Computed values

With PET-OMAD-S (machine-learned potential), we obtain for SbGe2 [P2] a unit cell volume (Z = 4) of 258.5 Å³.

Calculations on ZrTaC2 [P4/mmm] with PBE yield a volume of the unit cell of 48.14 Å³ and a number of formula units Z of 1.

Calculations on Cd4TaNb3O14 [R-3m] with r2SCAN yield a volume of the conventional unit cell (hexagonal axes, 66 atoms) of 840.8 Å³ and a volume per atom of 12.74 Å³.

With r2SCAN, we obtain for LaHSiO3 [P-62c] a unit cell volume (36 atoms) of 463.0 Å³.